Sn7Si (R3m) by HSEsol => volume of the conventional unit cell (hexagonal axes) 771.3 Å³, number of formula units Z 3
monoclinic NaCa₁₂Sn₄SbTe₁₈ (Cm, no. 8) by r2SCAN => volume of the conventional unit cell (72 atoms) 2353 Å³
tetragonal Fe₄IrNiSi₂ (P4̄m2, no. 115) by PBEsol => volume of the conventional unit cell 90.72 Å³, number of formula units Z 1, volume per atom 11.34 Å³
cubic CaB₆ (Pm3̄m, no. 221) by LDA => volume of the conventional unit cell 68.58 Å³, number of formula units Z 1
BaMg2Zn2Ge2 (R-3m) by r2SCAN => volume of the conventional unit cell (hexagonal axes) 457.7 Å³, number of atoms in the cell 21
cubic VMnIn₂ (F4̄3m, no. 216) by LDA (remark: doubtful) => volume of the conventional unit cell (16 atoms) 258.2 Å³, volume per atom 16.14 Å³
triclinic C₁₆H₁₂N₈Te₂ (P1̄, no. 2) by r²SCAN+D3(BJ) => volume of the conventional unit cell (Z = 1) 425.3 Å³, volume per atom 11.19 Å³
rhombohedral Sc₁₆Ge₁₅RuO₅₆ (R3̄m, no. 166) by r2SCAN => volume of the conventional unit cell (hexagonal axes) 2674 Å³, number of atoms in the cell 264
NbW2VSi5 (Cm) by PBEsol => volume of the conventional unit cell (18 atoms) 249.2 Å³
tetragonal HfIr₂Si₂ (I4/mmm, no. 139) by TM => volume of the conventional unit cell (Z = 2) 151.3 Å³
tetragonal In₅PSb₄ (I4̄, no. 82) by PBEsol+D3(BJ) => volume of the conventional unit cell 638.6 Å³, number of atoms in the cell 20
monoclinic Ca₄PBr₅ (C2/m, no. 12) by PET-OMat-S (machine-learned potential) => volume of the conventional unit cell 631.9 Å³, number of atoms in the cell 20, volume per atom 31.60 Å³
tetragonal W₂IrPt (P4/mmm, no. 123) by PBEsol => volume of the conventional unit cell (Z = 1) 59.47 Å³
monoclinic Sr₃WSe₆ (C2/m, no. 12) by PET-MAD-S 1.6 (machine-learned potential) => volume of the conventional unit cell 580.5 Å³, number of formula units Z 2, volume per atom 29.02 Å³
hexagonal Co2Ge (P63/mmc) by SCAN => volume of the conventional unit cell 66.07 Å³, number of formula units Z 2, volume per atom 11.01 Å³
inverse perovskite Ti₃InN by PET-OMat-S (machine-learned potential) => volume of the conventional unit cell (Z = 1) 74.31 Å³
orthorhombic PdPS (Cmc2₁, no. 36) by r2SCAN => volume of the conventional unit cell 457.0 Å³, number of atoms in the cell 24
Pb3HfTi2O9 (P4mm) by PBE => volume of the conventional unit cell (15 atoms) 211.5 Å³
orthorhombic Li₂CdGeSe₂Te₂ (Fmm2, no. 42) by r2SCAN => volume of the conventional unit cell (32 atoms) 886.7 Å³
tetragonal LiNi₄O₅ (I4/m, no. 87) by r2SCAN => volume of the conventional unit cell (20 atoms) 174.2 Å³
monoclinic BaSrPdAg (C2, no. 5) by r2SCAN => volume of the conventional unit cell (Z = 2) 250.4 Å³, volume per atom 31.30 Å³
orthorhombic ZnTe (Pnnm, no. 58) by r²SCAN+rVV10 => volume of the conventional unit cell (8 atoms) 228.6 Å³
rock-salt BaS (Fm3̄m, no. 225) by rVV10 => volume of the conventional unit cell 264.6 Å³, number of atoms in the cell 8
Hf2NiSiP (P63/mmc) by r2SCAN => volume of the conventional unit cell 160.8 Å³, number of formula units Z 2
tetragonal Sn₂Cd₃SeTe₄ (I4mm, no. 107) by SevenNet-0 (machine-learned potential) => volume of the conventional unit cell 590.2 Å³, number of formula units Z 2
orthorhombic SiSn (Pmma, no. 51) by HSE06 => volume of the conventional unit cell 107.2 Å³, number of formula units Z 2
rutile SnO2 (P42/mnm) by revPBE+D3 => volume of the conventional unit cell (6 atoms) 74.22 Å³, volume per atom 12.37 Å³
HfTi5N4 (C2/m) by r2SCAN => volume of the conventional unit cell 235.8 Å³, number of atoms in the cell 20
Ni7GeSb2P2 (I4/mmm) by r2SCAN => volume of the conventional unit cell 346.8 Å³, number of formula units Z 2
gray As (R-3m) by LDA => volume of the conventional unit cell (hexagonal axes) 122.1 Å³, number of atoms in the cell 6
trigonal RuNi₂Al₆ (P3̄m1, no. 164) by PBEsol => volume of the conventional unit cell (Z = 1) 138.9 Å³
AuCuHgSiS4 (I-4) by HSE06 => volume of the conventional unit cell 331.4 Å³, number of formula units Z 2